First-principles data

Crystal & Space group & Method & Phonon-limited basal-plane resistivity at 300 K [uOhm cm] & Phonon-limited resistivity along the c axis at 300 K [uOhm cm] & λep & Conduction-electron mean free path at 300 K [nm] & observed \\
\hline
NbMoCu2Al4 & P-4m2, No. 115 & r2SCAN & 49.26 & 52.93 & 0.698 & 3.283 & - \\
MgLaIr2Ge2 & P-3m1 & r2SCAN & 25.90 & 42.66 & 0.538 & 4.919 & - \\
Ta2ZnGa3 & R-3m, No. 166 & r2SCAN & 15.33 & 17.20 & 0.254 & 12.67 & - \\
delta′-NbN & - & PBEsol & 15.82 & 12.69 & 0.186 & 15.44 & NbN (phase not stated): resistivity = 78 μΩ cm, electron–phonon coupling constant = 0.95 (femtosecond pump-probe reflectivity) \\